Simulation summary

At the DFT (PBEsol) level, Fr₂AsOF₅ in I4mm (remark: doubtful: the cell isn't fully relaxed) shows an elastic stiffness constant C13 of 13.85 GPa, an elastic stiffness constant C33 of 24.96 GPa, an elastic stiffness constant C44 of 6.01 GPa, a Hill-averaged Poisson ratio of 0.352, a longitudinal wave speed cL in a polycrystal of 2.145 km/s and a shear sound speed (polycrystalline) of 1.026 km/s. At the DFT (PBEsol) level, Hf₂LiN₃ in P3̄m1 shows an elastic stiffness constant C13 of 40.87 GPa, an elastic stiffness constant C33 of 203.7 GPa, an elastic stiffness constant C44 of 51.55 GPa, a Hill-averaged Poisson ratio of 0.241, a longitudinal wave speed cL in a polycrystal of 5.249 km/s and a shear sound speed (polycrystalline) of 3.067 km/s. At the DFT (PBEsol) level, MgRb₄P₂ in R3̄m shows an elastic stiffness constant C13 of 7.23 GPa, an elastic stiffness constant C33 of 34.51 GPa, an elastic stiffness constant C44 of 4.64 GPa, a Hill-averaged Poisson ratio of 0.303, a longitudinal wave speed cL in a polycrystal of 3.064 km/s and a shear sound speed (polycrystalline) of 1.628 km/s. At the DFT (r2SCAN) level, CdYAsO in P4/nmm shows an elastic stiffness constant C13 of 43.88 GPa, an elastic stiffness constant C33 of 109.4 GPa, an elastic stiffness constant C44 of 16.80 GPa, a Hill-averaged Poisson ratio of 0.316, a longitudinal wave speed cL in a polycrystal of 4.337 km/s and a shear sound speed (polycrystalline) of 2.251 km/s. At the DFT (PBEsol) level, ordered NiGa₀.₅Al₀.₅ in P4/mmm shows an elastic stiffness constant C13 of 158.2 GPa, an elastic stiffness constant C33 of 207.6 GPa, an elastic stiffness constant C44 of 113.5 GPa, a Hill-averaged Poisson ratio of 0.338, a longitudinal wave speed cL in a polycrystal of 5.875 km/s and a shear sound speed (polycrystalline) of 2.906 km/s. According to N12, HgMg₂SSe₂ in P3m1 has an elastic stiffness constant C13 of 33.47 GPa, an elastic stiffness constant C33 of 82.96 GPa, an elastic stiffness constant C44 of 14.44 GPa, a Hill-averaged Poisson ratio of 0.348, a longitudinal wave speed cL in a polycrystal of 3.919 km/s and a shear sound speed (polycrystalline) of 1.892 km/s.